Calculated properties

BiPd6Sb2 in P-62m by DFT (r2SCAN) -> compression modulus 128 GPa